TiNb3Ir4 (space group No. 123) by PBEsol with spin–orbit coupling → electron–phonon coupling constant λ 0.97, relative contribution of the three lowest phonon branches to λ 51 %, superconducting critical temperature Tc 5.9 K, anisotropic Tc 6.7 K, superconducting transition temperature from the McMillan formula 6.3 K, Allen–Dynes Tc 6.7 K